{"compound": "Cs2HgO2(0 0 1) surface", "space_group": "I4/mmm", "system": "Cs-terminated, with O beneath, from the bulk band edges", "method": "HSE06", "surface ionization energy [eV]": 3.52}
{"compound": "ZnMoN2", "space_group": "P6_3mc", "system": "at T = 600 K", "method": "r2SCAN", "frequency below which heat is carried (50%) [cm-1]": 157, "frequency below which heat is carried (90%) [cm-1]": 272}
{"compound": "Fr2RbScF6", "space_group": "Fm-3m", "system": "Ti_Sc, 1 out of 4", "method": "OFR2", "net spin moment of the cell [μB]": 1, "largest spin moment on one atom [μB]": 0.895}
{"compound": "HfB12", "space_group": "Fm-3m", "method": "r2SCAN", "field gradient Vzz (Hf) [×10²¹ V/m²]": 0.00, "field gradient Vzz (B) [×10²¹ V/m²]": 1.14, "field gradient's asymmetry (B)": 0.91, "quadrupole coupling size (B) [MHz]": 1.12, "highest NQR line (B) [MHz]": 0.634}
{"compound": "V12AlSb3", "space_group": "Pmmm", "method": "r2SCAN", "field gradient Vzz (Al) [×10²¹ V/m²]": -0.44, "field gradient's asymmetry (Al)": 0.20, "quadrupole coupling size (Al) [MHz]": 1.55, "highest NQR line (Al) [MHz]": 0.460}
{"compound": "Ca3Fe3SbSi2O14", "space_group": "P321", "method": "r2SCAN+U", "net moment [μB per atom]": 0.22}
{"compound": "CaZn2GaSi", "space_group": "I-4m2", "method": "r2SCAN+SOC", "density of states within about 0.2 eV of the Fermi level [states/eV per atom]": 0.207}
{"compound": "Ta2O5", "space_group": "Cmmm", "method": "HSE06+BSE", "binding energy of the lowest direct exciton [eV]": 0.504, "refractive index at 589 nm with excitons": 2.374, "measured": "Ta2O5 (phase not stated): refractive index 2.28 (at 400 nm)"}